DFT results

Calculations on RbAuS₂ (rubidium gold sulfide) (Cmcm, No. 63) with HSE06 yield a cell volume V of 560.9 Å³, a number of formula units Z of 4 and a volume per atom of 35.06 Å³.
Calculations on HgMgS2 (R3m) with PBEsol yield a cell volume V (hexagonal axes) of 287.5 Å³ and a number of formula units Z of 3.
With LAK, we obtain for Na2ZnCl4 (Cmmm) a cell volume V of 323.2 Å³, a number of formula units Z of 2 and a volume per atom of 23.09 Å³.
Calculations on MoSSe (P3m1, No. 156) with rev-vdW-DF2 yield a cell volume V of 56.63 Å³ and a number of formula units Z of 1.
With MS1, we obtain for RbN3 (P4/mmm) a cell volume V (Z = 1) of 81.41 Å³.
With BEEF-vdW, we obtain for BaSrHgSi (barium strontium mercury silicide) (F-43m, No. 216) a cell volume V of 522.6 Å³ and a number of formula units Z of 4.
Calculations on La₃Ge₆N₁₁ (P4bm, No. 100) with r2SCAN yield a cell volume V of 568.0 Å³ and a number of formula units Z of 2.
With PBEsol, we obtain for Al4PN3 (P-43m) a cell volume V of 101.0 Å³ and a number of formula units Z of 1.
Calculations on HgMg₅S₃Se₃ (P3m1, No. 156) with SCAN+rVV10 yield a cell volume V of 295.0 Å³, a number of formula units Z of 1 and a volume per atom of 24.58 Å³.
With SevenNet-l3i5 (machine-learned potential), we obtain for Mg₂TeS (P4/mmm, No. 123) a cell volume V of 89.19 Å³ and a number of formula units Z of 1.
With r2SCAN+rVV10, we obtain for K3OI (Pm-3m) a cell volume V of 144.7 Å³, a number of atoms in the cell of 5 and a volume per atom of 28.94 Å³.
With rev-vdW-DF2, we obtain for InGaI₂ (indium gallium iodide) (Pmma, No. 51) a cell volume V of 277.8 Å³ and a number of atoms in the cell of 8.
With r2SCAN, we obtain for BaCuSeF (P4/nmm, No. 129) a cell volume V (8 atoms) of 163.4 Å³.
Calculations on MnIr₂In₄ intermetallic (R-3m, No. 166) with MACE-MPA-0 (machine-learned potential) (remark: not the ground state) yield a cell volume V (hexagonal axes, Z = 3) of 406.5 Å³.
Calculations on BaHg intermetallic (Pm-3m, No. 221) with r2SCAN yield a cell volume V (Z = 1) of 73.03 Å³.
With r2SCAN, we obtain for Ba₂ScCl₇ (barium scandium chloride) (P4₂/m, No. 84) a cell volume V of 622.6 Å³ and a number of formula units Z of 2.
With PBE, we obtain for Ga₃P₂Sb (P3m1, No. 156) a cell volume V (Z = 1) of 142.5 Å³.
With PBEsol, we obtain for α-TiCu₄ a cell volume V of 121.8 Å³ and a number of atoms in the cell of 10.
Calculations on Na₂Pd₃H₈ (sodium palladium hydride) (Cmmm, No. 65) with r2SCAN yield a cell volume V of 234.8 Å³ and a number of formula units Z of 2.
With r2SCAN, we obtain for PdGe₂Te₂Se₂ (R-3m, No. 166) a cell volume V (hexagonal axes, 21 atoms) of 530.7 Å³.
Calculations on MgSnO2F2 (Pmmm) with r2SCAN yield a cell volume V (Z = 2) of 141.5 Å³.
Calculations on TaZnNi intermetallic (P6₃/mmc, No. 194) with LAK yield a cell volume V of 86.95 Å³ and a number of atoms in the cell of 6.
Calculations on gadolinium aluminate perovskite (Pnma, No. 62) with r2SCAN yield a cell volume V (20 atoms) of 207.4 Å³.
With PBE, we obtain for Ru₂RhAl₃ intermetallic (P-3m1, No. 164) a cell volume V (6 atoms) of 81.02 Å³.
Calculations on WSeTe (R3m, No. 160) with r2SCAN+rVV10 yield a cell volume V (hexagonal axes, 9 atoms) of 207.6 Å³.
With r2SCAN+U, we obtain for BaLaCuCmO₅ (Cmmm, No. 65) a cell volume V (36 atoms) of 532.8 Å³.
With r2SCAN+rVV10, we obtain for GaTa4Te4Se4 (F-43m) a cell volume V (52 atoms) of 1294 Å³.
Calculations on carbon disulfide (Pbcn, No. 60) with r2SCAN+D3(BJ) yield a cell volume V (Z = 4) of 313.4 Å³ and a volume per atom of 26.12 Å³.
Calculations on TiCoPtGa intermetallic (I-4m2, No. 119) with PBEsol yield a cell volume V of 106.8 Å³, a number of atoms in the cell of 8 and a volume per atom of 13.35 Å³.
Calculations on HfTiN₂ (hafnium titanium nitride) (P4/mmm, No. 123) with PBEsol yield a cell volume V of 41.78 Å³ and a number of formula units Z of 1.
With PBE, we obtain for MnCoNi₆ intermetallic (P4/mmm, No. 123) a cell volume V (Z = 1) of 89.40 Å³.
With r2SCAN+rVV10, we obtain for Au4HgPbP4 (P21/m) a cell volume V of 412.6 Å³ and a number of atoms in the cell of 20.